| formula | space group | case | functional | remark | result |
|---|---|---|---|---|---|
| HfTl₂Te₃ | #11 | - | HSE06 hybrid DFT | - | total magnetic moment per atom 0.00 Bohr magnetons per atom |
| Zn₂Pt₂Ba₃ | #71 | - | r2SCAN meta-GGA | - | atomic volume 29.0 Å³/atom |
| CdMgTe₂ | #26 | - | r2SCAN+rVV10 | - | Mg rms displacement from equilibrium along a, ⟨u_a²⟩^(1/2), at 298 K 0.145 Å; √⟨u_b²⟩ of Mg at 298 K 0.146 Å; u_rms,∥c(Mg, 298 K) 0.147 Å; Cd rms displacement from equilibrium along a, ⟨u_a²⟩^(1/2), at 298 K 0.152 Å; √⟨u_b²⟩ of Cd at 298 K 0.155 Å; u_rms,∥c(Cd, 298 K) 0.157 Å |
| Ba₄GaCN₅ | #14 | - | r2SCAN meta-GGA | - | electric field gradient Vzz at Ga 20.7 ×10²¹ V/m²; quadrupole asymmetry parameter for gallium 0.14; modulus of the gallium nuclear quadrupole coupling e²Qq/h 85.6 MHz; highest pure quadrupole resonance frequency of gallium 42.9 MHz; electric field gradient Vzz at C -3.82 ×10²¹ V/m²; quadrupole asymmetry parameter for carbon 0.03 |
| C₄H₄N₂O₁₀V₄Zn | #63 | - | r2SCAN+rVV10 shifted to the HSE06 gap | - | refractive index na at 589 nm 2.15; nb(589 nm) 2.25; refractive index along the c axis at 589 nm 2.89 |
| Ca₂AsCl | #123 | - | MS0 | - | hole eff. mass (directional harmonic avg.) 0.245 m_0 |
| Cr3Co7 | C2/m | on the lattice of Cr3Ir7 | r2SCAN meta-GGA | - | mean NN distance 2.643 Å; average distance from the Co site to its 12 nearest neighbors 2.689 Å |
| Sc₂CBi | #194 | - | DFT (PBEsol) | - | compression modulus 97 GPa |
| Zn2LaAuTe4 | P2/m | at 4 GPa | PET-OMat-S (machine-learned potential) | doubtful: the cells may differ in a second way, such as a distortion that only some of them made, so their differences needn't come from the stated change | atomic volume 26.1 Å³/atom |
| LaCaS₂(110) slab | #123 | t_film = 17.2 Å | SCAN+rVV10 | - | D(E) averaged from about 0.2 eV below to about 0.2 eV above EF 0.300 states/eV per atom |
| ZnCa₂AsP | #11 | - | r2SCAN meta-GGA | - | hole effective mass along the b axis 0.19 m_0; effective mass of holes at 14° to the ab-plane normal 0.70 m_0; effective hole mass along a direction 14° from the a axis 1.2 m_0 |
| CdSrGe | #62 | - | r2SCAN + SOC | The undoped crystal's own electrons and holes change the coefficient by 10 μV/K or more up to 10²⁰ per cm³ at 300 K, up to 10²⁰ at 600 K and up to 10²¹ at 900 K, and the second set's often at heavier doping and lower temperature too. Those values, of which some even have their sign reversed, hang on the overlap, and on giving electrons and holes the same relaxation time. r2SCAN can close a real gap. HSE06 gives these bands no gap | undoped Seebeck coefficient at room temperature in the density-of-states scattering model 21 μV/K; undoped Seebeck coefficient at 600 K in the density-of-states scattering model 24 μV/K; undoped Seebeck coefficient at 900 K in the density-of-states scattering model 20 μV/K |
| Al₂MgSe₄ | #82 | neutral Al self-interstitial (Alᵢ), 35-site supercell | r2SCAN meta-GGA | - | net spin magnetic moment per cell 1 μB; largest on-site spin moment 0.245 μB |
| Al₅Ga₃N₈ | #217 | - | r2SCAN meta-GGA | - | calculated density 4.39 g cm⁻³; signed distance to the hull of all other phases (positive above) 18 meV/atom; cohesive energy 5.30 eV atom⁻¹ |
| Cd₄Te₃Se | #160 | Te-on-Cd antisite (TeCd), 3a site, fractional coordinates 0, 0, 0.74, growth limit where the defect forms most readily | r2SCAN+rVV10 with HSE06 band edges | - | ΔEf(q = +2) with the Fermi energy at the VBM 1.11 eV; ΔEf(q = +1) with the Fermi energy at the VBM 1.18 eV; ΔEf(q = 0) with the Fermi energy at the VBM 1.54 eV; ΔEf(q = -1) with the Fermi energy at the VBM 2.53 eV; ΔEf(q = -2) with the Fermi energy at the VBM 3.61 eV |
| SiSb | #12 | - | r2SCAN+rVV10 | - | B/G 1.40; longitudinal speed of sound 3.50 km s⁻¹; shear wave velocity 2.11 km s⁻¹; average elastic wave velocity vm 2.34 km s⁻¹; ΘD 229 K; minimum lattice thermal conductivity κ_min 0.47 W/m-K |
| 65.6SnO₂–26.9GeO₂–7.5In₂O₃ glass (mol%) | - | - | r2SCAN+rVV10 | a learned potential made the glass; this method failed its lab check; its conductivities tend to be low | diffuson thermal conductivity (Allen-Feldman) at room temperature 0.792 W/m-K; thermal diffusivity at room temperature 0.321 mm²/s |
| LuTlCl₆ | #148 | - | r2SCAN meta-GGA | - | total magnetic moment per atom 0.00 Bohr magnetons per atom |
| amorphous LaAlO3 | - | H on O's site, mean over sites | HSE06 hybrid DFT | this method failed its lab check; a learned potential made the glass; the carrier often lies away from the defect | trap level Et − Ev (+1/0) 4.78 eV; trap depth Ec − Et (+1/0) 0.49 eV; trap level Et − Ev (0/−1) 4.46 eV; trap depth Ec − Et (0/−1) 0.80 eV; trap level Et − Ev (+1/−1) 4.62 eV; trap depth Ec − Et (+1/−1) 0.65 eV |
| Tl₃BS₃ | #11 | - | r2SCAN meta-GGA | - | elastic tensor component C44 5.8 GPa; elastic tensor component C55 5.6 GPa; elastic tensor component C66 6.4 GPa; elastic tensor component C15 0.6 GPa; elastic tensor component C25 0.5 GPa; elastic tensor component C35 -2.5 GPa |
| Zr₃GeCN | #164 | - | r2SCAN meta-GGA | - | width of the hyperbolic frequency range 0.00 eV; average interband ε₂ between 800 and 2500 nm 42 |
| CuGeP₂ | #122 | - | SevenNet-l3i5 (machine-learned potential) | - | atomic volume 19.2 Å³/atom |
| GaRh₆Fe | #12 | - | r2SCAN meta-GGA | - | 4p orbital population per Ga atom (occupied states) 2.2; normalized first moment of the occupied Ga 4p projected density of states about EF -4.13 eV |
| Zr₂CSb | #194 | - | r2SCAN meta-GGA | - | G 58.2 GPa; E-modulus 154 GPa; Poisson ratio 0.32; calculated density 7.28 g cm⁻³; incompressibility K 143 GPa; AU 1.9 |
| ThAg₂Tl₂Te₄ | #12 | - | r2SCAN+rVV10 | - | average net Bader charge per Tl atom 0.51 e; average net Bader charge per Ag atom 0.08 e; average net Bader charge per Th atom 2.02 e; average net Bader charge per Te atom -0.80 e |
| orthorhombic Ta₂ZnO₆ | - | - | r2SCAN meta-GGA | - | mean linear expansion coefficient α at 1000 K 7.6 ×10⁻⁶ K⁻¹; mean linear expansion coefficient α at 1300 K 7.7 ×10⁻⁶ K⁻¹ |
| Cu₇Ca₂ | #166 | - | r2SCAN meta-GGA | - | Ep,mid/Ep,max of the three principal plasma energies 0.76; solar absorptance αs (flat surface) 26 %; daylight transmittance at a film thickness of 200 nm 0.00 %; plasmonic figure of merit −ε′/ε″ at 555 nm 0.86; reflectance at 555 nm 63 %; reflectance contrast between polarisations at 555 nm 6 points |
| PtNbHf₂ | #123 | - | r2SCAN meta-GGA | - | Im ε_inter at ħω = 3 eV 11; Im ε_inter at ħω = 5 eV 13 |
| SnS | #2 | free holes | r2SCAN + SOC | The undoped crystal's own electrons and holes change the coefficient by 10 μV/K or more up to 10¹⁸ per cm³ at 900 K, and the second set's often at heavier doping and lower temperature too. Those values hang on the gap, and on giving electrons and holes the same relaxation time. r2SCAN usually makes a gap too narrow. HSE06 gives these bands a gap of 0.99 eV | absolute Seebeck coefficient S(T = 600 K) at doping level N = 1e+18 cm⁻³ 541 μV/K; absolute Seebeck coefficient S(T = 600 K) at doping level N = 1e+19 cm⁻³ 347 μV/K; absolute Seebeck coefficient S(T = 600 K) at doping level N = 1e+20 cm⁻³ 172 μV/K; absolute Seebeck coefficient S(T = 600 K) at doping level N = 1e+21 cm⁻³ 55 μV/K |
| Ga₂AuMgBa | #44 | - | r2SCAN meta-GGA | - | elastic tensor component C11 94.7 GPa; elastic tensor component C12 24.2 GPa; elastic tensor component C13 44.5 GPa; elastic tensor component C22 101 GPa; elastic tensor component C23 39.1 GPa; elastic tensor component C33 81.1 GPa |
| Mo2Ir3Rh3 | P-6m2 | neutral Mo vacancy (site 2 of 2), 24-atom cell, from the pure elements | r2SCAN+rVV10+SOC | doubtful: it includes the strain energy of another functional's geometry | defect formation energy 2.79 eV |
| Pd₃CaSr₂Sb₄ | #115 | - | r2SCAN+rVV10 | metallic, and in good metals electrons carry most of the heat | longitudinal speed of sound 3.73 km s⁻¹; shear wave velocity 1.62 km s⁻¹; average elastic wave velocity vm 1.83 km s⁻¹; ΘD 186 K; minimum lattice thermal conductivity κ_min 0.45 W/m-K |